First-principles data

## Sr<sub>2</sub>SeTe in P4/mmm
DFT (PBEsol) results
remark: without LO-TO splitting
maximum zone-center phonon frequency (no LO-TO splitting): 154 1/cm